First-principles data

We ran DFT-LDA on kagome iron monostannide [P6/mmm] (remark: not the ground state) and found that its volume of the conventional unit cell is 100.5 Å³ and its number of formula units Z is 3.

When La2PoTe [P4/mmm] is calculated with HSEsol, the volume of the conventional unit cell (Z = 1) is 135.5 Å³.

When AlSbO4 (aluminum antimonate) [Pbcn] is calculated with DFT (r2SCAN), the volume of the conventional unit cell (Z = 4) is 237.6 Å³.

When Ni11Si5 [Pm-3m] is calculated with hybrid DFT (HSE06), the volume of the conventional unit cell is 168.8 Å³ and the number of formula units Z is 1.